Crystal, Symmetry, System, Theory, Result
BaPt2P3, P21/c, -, HSE06+SOC, undoped Seebeck coefficient (300 K) 203 μV/K; undoped Seebeck coefficient (600 K) 88 μV/K; undoped Seebeck coefficient (900 K) 36 μV/K
tetragonal ZnBeSi2N4, I-4, Zn vacancy, r2SCAN with HSE06 band edges, emission width at 300 K (electron capture at charge -1) 0.64 eV
Sc2BrCl3, C2/m, -, HSE06, calculated least direct gap 0.86 eV
tetragonal Ti2Si, I4/mcm, -, r²SCAN, phonon energy below which half of the resistivity at 77 K lies 23 meV